Mg2OS (space group Pmmn) by r2SCAN meta-GGA -> bandgap at 300 K computed with the r²SCAN functional 3.61 eV